Simulation summary

Q: What does r2SCAN+rVV10 give for monoclinic C$_{8}$H$_{12}$Ag$_{2}$FeN$_{4}$O$_{2}$S$_{2}$ (#14)?
A: The volume of the conventional unit cell (62 atoms) is 715.5 Å³ and the volume per atom is 11.54 Å³.

Task: estimate the r2SCAN+U+rVV10 result for trigonal ZrVBr$_{6}$ (#162).
Answer: volume of the conventional unit cell 241.2 Å³, number of formula units Z 1 and volume per atom 30.15 Å³

Q: What does DFT-PBEsol give for trigonal CuCd$_{5}$O$_{6}$ (#157)?
A: The volume of the conventional unit cell (Z = 1) is 182.4 Å³ and the volume per atom is 15.20 Å³.

Q: What does SevenNet-l3i5 (machine-learned potential) give for tetragonal Mn$_{2}$FeAl$_{3}$ (#123)?
A: The volume of the conventional unit cell is 76.12 Å³ and the number of atoms in the cell is 6.

Task: estimate the DFT-r2SCAN result for tetragonal Sr$_{2}$Pd$_{4}$In$_{3}$Ge (#115).
Answer: volume of the conventional unit cell 226.7 Å³, number of formula units Z 1 and volume per atom 22.67 Å³

Q: What does DFT-r2SCAN give for cubic LiFe$_{2}$ (#227)?
A: The volume of the conventional unit cell is 330.5 Å³ and the number of formula units Z is 8.

Task: estimate the DFT-r2SCAN result for L12 TiCo3 (Pm-3m).
Answer: volume of the conventional unit cell (4 atoms) 46.16 Å³

Task: estimate the BEEF-vdW result for monoclinic CsRbPdSe$_{2}$ (#12).
Answer: volume of the conventional unit cell (Z = 4) 661.9 Å³

Q: What does PET-OMAD-S (machine-learned potential) give for monoclinic Cd$_{2}$MgHg$_{2}$ZnS$_{6}$ (#8)?
A: The volume of the conventional unit cell (Z = 2) is 564.8 Å³.

Task: estimate the PET-OMat-S (machine-learned potential) result for tetragonal CoMn$_{8}$ (#139) (remark: not the ground state).
Answer: volume of the conventional unit cell 200.5 Å³ and number of atoms in the cell 18

Task: estimate the MACE-MPA-0 (machine-learned potential) result for monoclinic Mn$_{3}$Rh$_{2}$Se$_{8}$ (#12) (remark: not the ground state).
Answer: volume of the conventional unit cell (26 atoms) 578.9 Å³ and volume per atom 22.26 Å³

Q: What does DFT-PBEsol give for monoclinic Sn$_{2}$Hg$_{4}$Se$_{3}$Te$_{3}$ (#8)?
A: The volume of the conventional unit cell is 622.3 Å³ and the number of formula units Z is 2.

Task: estimate the DFT-PBEsol result for RbKNaTaSe4 (I-4).
Answer: volume of the conventional unit cell 535.5 Å³ and number of formula units Z 2

Q: What does DFT-r2SCAN give for orthorhombic Th$_{3}$Te$_{4}$ (#65)?
A: The volume of the conventional unit cell is 490.3 Å³ and the number of atoms in the cell is 14.

Task: estimate the WC result for orthorhombic barium disulfide (#71).
Answer: volume of the conventional unit cell (6 atoms) 174.2 Å³

Q: What does r2SCAN+D4 give for wolframite InTaO4 (P2/c)?
A: The volume of the conventional unit cell (12 atoms) is 144.2 Å³.